Computed values

Crystal; Space group; Method; Calculated smallest valence-to-conduction band separation at the same k-point [eV]; Crystal density [g/cm^3]; Decomposition energy (negative if stable) [meV/atom]
CaBe2N2; P4/mbm; DFT-HSE06; 2.02; 2.66; 42